Simulation summary

When ordered CsZnAs₀.₅Sb₀.₅ (P6̄m2) is calculated with WC, the unit-cell volume (6 atoms) is 198.3 Å³. When MoRuSi (F4̄3m) is calculated with optB88-vdW, the cell volume (12 atoms) is 197.9 Å³. When YMg (R3̄m) is calculated with PET-OMAD-S (machine-learned potential), the volume of the unit cell (hexagonal axes) is 159.2 Å³, the number of formula units Z is 3 and the volume per atom is 26.53 Å³. When Mn2SeTe (C222) is calculated with PBEsol, the cell volume V is 205.0 Å³ and the number of formula units Z is 2. When CeNi₁₆Si₇O₃₂ (P4̄3m) is calculated with r2SCAN+U, the unit cell volume is 543.2 Å³, the number of atoms in the cell is 56 and the volume per atom is 9.700 Å³. When RbGaSiO₄ (P6₃) is calculated with MACE-MPA-0 (machine-learned potential), the conventional cell volume (14 atoms) is 226.8 Å³. When RbGdF₄ (P4/mmm) is calculated with r2SCAN, the cell volume V (Z = 1) is 100.5 Å³. We ran MS2 on In₂Ga₂AsP₃ (Pm) and found that its cell volume V is 186.8 Å³ and its number of formula units Z is 1.